1. tetragonal Hf4ZnGa11 (P4mm, tetragonal): r²SCAN principal component of the electric field gradient at the zinc site 5.20 ×10²¹ V/m², EFG asymmetry parameter η at the Zn site 0.00, unsigned quadrupole coupling constant (QCC) of Zn 15.3 MHz, highest NQR transition frequency for Zn 4.60 MHz
2. orthorhombic Ba2CaPd2 (Immm, orthorhombic): r²SCAN principal component of the electric field gradient at the barium site -2.68 ×10²¹ V/m², EFG asymmetry parameter η at the Ba site 0.78, unsigned quadrupole coupling constant (QCC) of Ba 15.3 MHz, highest NQR transition frequency for Ba 8.39 MHz, principal component of the electric field gradient at the calcium site 5.11 ×10²¹ V/m², EFG asymmetry parameter η at the Ca site 0.22
3. monoclinic Ag5Zn2Ga12 (C2/m, monoclinic): r²SCAN principal component of the electric field gradient at the zinc site -2.21 ×10²¹ V/m², EFG asymmetry parameter η at the Zn site 0.29, unsigned quadrupole coupling constant (QCC) of Zn 6.52 MHz, highest NQR transition frequency for Zn 1.92 MHz
4. tetragonal V2CrPt9 (P4/mmm, tetragonal): r²SCAN principal component of the electric field gradient at the vanadium site -1.72 ×10²¹ V/m², EFG asymmetry parameter η at the V site 0.00, unsigned quadrupole coupling constant (QCC) of V 2.17 MHz, highest NQR transition frequency for V 0.464 MHz, principal component of the electric field gradient at the chromium site -0.99 ×10²¹ V/m², EFG asymmetry parameter η at the Cr site 0.00